Within r²SCAN+rVV10, PbZrO3(100) [Pbam] covered by ZnTe(110) [F-43m], lattice match 2 is found to have a work of separation of 0.582 J/m², a shortest distance across of 1.99 Å and an interface dipole of 0.639 eV.